Simulation summary

Compound; Method; Remark; Result
trigonal platinum disulfide (0001)/orthorhombic germanium selenide (100) interface; r2SCAN+rVV10 with HSE06 band edges; -; "valence band offset of PtS2 with respect to GeSe -0.690 eV; conduction band offset of PtS2 with respect to GeSe -0.822 eV"
Pm-3m BaZrO3(100) on Pnma Ca2Si(100); r2SCAN+rVV10 with HSE06 band edges; -; "valence band offset of BaZrO3 with respect to Ca2Si -4.09 eV; conduction band offset of BaZrO3 with respect to Ca2Si -0.09 eV"
cubic rubidium chloride (100)/tetragonal Zr3GeO8(001) interface; r2SCAN+rVV10 with HSE06 band edges; -; "valence band offset of RbCl with respect to Zr3GeO8 0.293 eV; conduction band offset of RbCl with respect to Zr3GeO8 0.870 eV"
rhombohedral scandium chloride (0001)/hexagonal zinc oxide (0001)B interface, lattice match 2; r2SCAN+rVV10 with HSE06 band edges; -; "valence band offset of ScCl3 with respect to ZnO -3.17 eV; conduction band offset of ScCl3 with respect to ZnO -0.540 eV"
Fd-3m Gd2Ti2O7(110) on F-43m CdSe(110); r2SCAN+rVV10 with HSE06 band edges; 4f levels left out; "valence band offset of Gd2Ti2O7 with respect to CdSe -2.54 eV; conduction band offset of Gd2Ti2O7 with respect to CdSe 0.56 eV"
R-3m Ge4As2Te7(0001) on R-3m RbHoSe2(0001); r2SCAN+rVV10 with HSE06 band edges; 4f levels left out; valence band offset of Ge4As2Te7 with respect to RbHoSe2 -0.343 eV
cubic silicon(110)/tetragonal InGaP2(112) [zincblende (110)] interface, lattice match 2; r2SCAN+rVV10 with HSE06 band edges; not checked against measurements; "valence band offset of Si with respect to InGaP2 0.05 eV; conduction band offset of Si with respect to InGaP2 -0.62 eV"
tetragonal InGaP2(001) [zincblende (100)]/chalcopyrite CuBS2(110) interface; r2SCAN+rVV10 with HSE06 band edges; -; "valence band offset of InGaP2 with respect to CuBS2 0.631 eV; conduction band offset of InGaP2 with respect to CuBS2 -0.325 eV"
monoclinic alumina(100)/tetragonal barium molybdate (001) interface; r2SCAN+rVV10 with HSE06 band edges; -; "valence band offset of Al2O3 with respect to BaMoO4 0.759 eV; conduction band offset of Al2O3 with respect to BaMoO4 1.87 eV"
layered lithium niobite (0001)/hexagonal Ba4Ta2O9(0001) interface; r2SCAN+rVV10 with HSE06 band edges; -; "valence band offset of LiNbO2 with respect to Ba4Ta2O9 3.27 eV; conduction band offset of LiNbO2 with respect to Ba4Ta2O9 0.03 eV"
chalcopyrite silver gallium telluride (110)/chalcopyrite silver aluminum telluride (110) interface; r2SCAN+rVV10 with dielectric-dependent hybrid r2SCAN band edges; not checked against measurements; "valence band offset of AgGaTe2 with respect to AgAlTe2 0.34 eV; conduction band offset of AgGaTe2 with respect to AgAlTe2 -0.79 eV"
cubic indium arsenide (110)/cubic lutetium oxide (110) interface; r2SCAN+rVV10 with HSE06 band edges; -; "valence band offset of InAs with respect to Lu2O3 2.57 eV; conduction band offset of InAs with respect to Lu2O3 -2.86 eV"
CaFe2O4-type strontium indate (100)/hexagonal tungsten diselenide (0001) interface; r2SCAN+rVV10 with HSE06 band edges; -; "valence band offset of SrIn2O4 with respect to WSe2 -1.60 eV; conduction band offset of SrIn2O4 with respect to WSe2 0.47 eV"
P42/nmc ZrO2(100) on P4/nmm BiOF(001), fit 2; r2SCAN+rVV10 with HSE06 band edges; -; "valence band offset of ZrO2 with respect to BiOF 0.891 eV; conduction band offset of ZrO2 with respect to BiOF 2.38 eV"
rhombohedral praseodymium aluminate (11-20)/orthorhombic gadolinium aluminate (001) interface; r2SCAN+rVV10 with HSE06 band edges; 4f levels left out; "valence band offset of PrAlO3 with respect to GdAlO3 -0.135 eV; conduction band offset of PrAlO3 with respect to GdAlO3 -1.53 eV"
Ia-3 Ho2O3(100) on P-1 HfZrO4(001) [baddeleyite (001)]; r2SCAN+rVV10 with HSE06 band edges; 4f levels left out; "valence band offset of Ho2O3 with respect to HfZrO4 0.75 eV; conduction band offset of Ho2O3 with respect to HfZrO4 0.92 eV"
trigonal magnesium iodide (0001)/zircon-type yttrium orthovanadate (100) interface; r2SCAN+rVV10 with HSE06 band edges; -; "valence band offset of MgI2 with respect to YVO4 1.95 eV; conduction band offset of MgI2 with respect to YVO4 1.63 eV"
P-4m2 AlInAs2(001) [zincblende (100)] on F-43m InP(100), fit 2; DFT-HSE06; not checked against measurements; "valence band offset of AlInAs2 with respect to InP 0.22 eV; conduction band offset of AlInAs2 with respect to InP 0.24 eV"
Pm-3m LaAlO3(110) on R-3m RbTmO2(10-14); r2SCAN+rVV10 with HSE06 band edges; 4f levels left out; "valence band offset of LaAlO3 with respect to RbTmO2 -0.36 eV; conduction band offset of LaAlO3 with respect to RbTmO2 -0.61 eV"
rhombohedral indium monoselenide (0001)/orthorhombic red lead (110) interface; r2SCAN+rVV10 with HSE06 band edges; -; "valence band offset of InSe with respect to Pb3O4 -0.02 eV; conduction band offset of InSe with respect to Pb3O4 -0.64 eV"
orthorhombic AlInN2(100) [wurtzite (11-20)]/tetragonal barium tungstate (001) interface; r2SCAN+rVV10 with HSE06 band edges; -; "valence band offset of AlInN2 with respect to BaWO4 2.50 eV; conduction band offset of AlInN2 with respect to BaWO4 -1.20 eV"
tetragonal SmSF(001)/cubic potassium magnesium fluoride (100) interface; r2SCAN+rVV10 with HSE06 band edges; 4f levels left out; "valence band offset of SmSF with respect to KMgF3 2.09 eV; conduction band offset of SmSF with respect to KMgF3 -5.67 eV"
P213 ZrOS(110) on Pmc21 AlInN2(100) [wurtzite (11-20)]; r2SCAN+rVV10 with HSE06 band edges; -; "valence band offset of ZrOS with respect to AlInN2 -0.0936 eV; conduction band offset of ZrOS with respect to AlInN2 0.874 eV"
rhombohedral KHoS2(10-14)/trigonal SrMg2As2(0001) interface; r2SCAN+rVV10 with HSE06 band edges; 4f levels left out; "valence band offset of KHoS2 with respect to SrMg2As2 -1.58 eV; conduction band offset of KHoS2 with respect to SrMg2As2 -0.25 eV"
cubic sodium chloride (110)/perovskite potassium magnesium hydride (110) interface, lattice match 3; r2SCAN+rVV10 with HSE06 band edges; -; "valence band offset of NaCl with respect to KMgH3 -2.75 eV; conduction band offset of NaCl with respect to KMgH3 0.315 eV"
rhombohedral KDyS2(10-11)/cubic silicon(100) interface; r2SCAN+rVV10 with HSE06 band edges; 4f levels left out; "valence band offset of KDyS2 with respect to Si -1.78 eV; conduction band offset of KDyS2 with respect to Si 0.263 eV"
orthorhombic molybdenum trioxide (100)/orthorhombic bismuth sulfide (100) interface; r2SCAN+rVV10 with HSE06 band edges; -; "valence band offset of MoO3 with respect to Bi2S3 -2.87 eV; conduction band offset of MoO3 with respect to Bi2S3 -1.29 eV"
tetragonal AlInAs2(100) [zincblende (110)]/monoclinic InGa3N4(010) [wurtzite (11-20)] interface; r2SCAN+rVV10 with HSE06 band edges; -; "valence band offset of AlInAs2 with respect to InGa3N4 1.04 eV; conduction band offset of AlInAs2 with respect to InGa3N4 0.25 eV"
C2/c NdNbO4(010) on Fd-3m Si(110), fit 4; r2SCAN+rVV10 with HSE06 band edges; 4f levels left out; "valence band offset of NdNbO4 with respect to Si -3.72 eV; conduction band offset of NdNbO4 with respect to Si 0.353 eV"
tetragonal InGaAs2(100) [zincblende (110)]/tetragonal AlInAs2(100) [zincblende (110)] interface; r2SCAN+rVV10; not checked against measurements; "valence band offset of InGaAs2 with respect to AlInAs2 0.26 eV; conduction band offset of InGaAs2 with respect to AlInAs2 -0.64 eV"
P-4m2 HgCdTe2(112) [zincblende (110)] on Fm-3m CeO2(110), fit 2; r2SCAN+rVV10 with HSE06 band edges; -; "valence band offset of HgCdTe2 with respect to CeO2 2.52 eV; conduction band offset of HgCdTe2 with respect to CeO2 -0.522 eV"
cubic silver phosphate (100)/tetragonal zirconia(001) interface; r2SCAN+rVV10 with HSE06 band edges; -; "valence band offset of Ag3PO4 with respect to ZrO2 1.51 eV; conduction band offset of Ag3PO4 with respect to ZrO2 -2.42 eV"